DFT results

r²SCAN+U run on Mn2Ga4O9 (space group #15) finished: conventional cell volume = 592.2 Å³, number of formula units Z = 4
DFT-LDA run on ordered Cd0.5Hg0.5S0.5Te0.5 (space group #156) finished: conventional cell volume (4 atoms) = 114.8 Å³, volume per atom = 28.70 Å³
r2SCAN meta-GGA run on NbVMo (space group #107) finished: conventional cell volume = 93.36 Å³, number of formula units Z = 2
r²SCAN+SOC run on SrPd2In (space group #194) finished: conventional cell volume = 189.9 Å³, number of atoms in the cell = 8, volume per atom = 23.73 Å³
r2SCAN meta-GGA run on Ni2MnGe (space group #139) finished: conventional cell volume = 96.48 Å³, number of atoms in the cell = 8
r²SCAN+rVV10 run on Mn2Ir4GaAl (space group P4/mmm) finished: conventional cell volume (8 atoms) = 108.9 Å³, volume per atom = 13.61 Å³
SevenNet-0 (machine-learned potential) run on HfTiSi2O8 (space group Imm2) finished: conventional cell volume (24 atoms) = 235.9 Å³
r2SCAN meta-GGA run on β-TaON (space group #14) finished: conventional cell volume (12 atoms) = 128.0 Å³
r²SCAN+rVV10 run on Tl3MoO4(HTeO3)·2H2O (space group #1) finished: conventional cell volume = 280.8 Å³, number of atoms in the cell = 19, volume per atom = 14.78 Å³
HSE06 hybrid DFT run on Cd2Gd2NiPtGe4 (space group #21) finished: conventional cell volume (Z = 2) = 381.3 Å³
DFT (PBEsol) run on Fe2CuAl (space group #47) finished: conventional cell volume = 47.01 Å³, number of formula units Z = 1
r2SCAN meta-GGA run on Sr2Zn2Ga3 (space group #12) finished: conventional cell volume (Z = 2) = 340.6 Å³
MACE-MPA-0 (machine-learned potential) run on TiCuSiP (space group #129) finished: conventional cell volume (8 atoms) = 108.6 Å³
vdW-DF-cx run on Ga3W2Se7 (space group #174) finished: conventional cell volume (24 atoms) = 561.4 Å³
r2SCAN meta-GGA run on Ba3SrSbBr5 (space group #44) (remark: doubtful: two programs disagree under PBEsol) finished: conventional cell volume = 814.2 Å³, number of formula units Z = 2
r2SCAN meta-GGA run on Ti4Ta2O13 (space group #12) finished: conventional cell volume (Z = 2) = 481.8 Å³